Simulation summary

compound & symmetry & functional & result \\
\hline
Ti$_3$Cu$_3$Sb$_4$ (titanium copper antimonide) & R3m & r2SCAN+rVV10 & unit cell volume (hexagonal axes, Z = 3) 586.2 Å³ \\
GeSiO$_4$ & C2 & PBE & unit cell volume 387.2 Å³; number of formula units Z 4; volume per atom 16.13 Å³ \\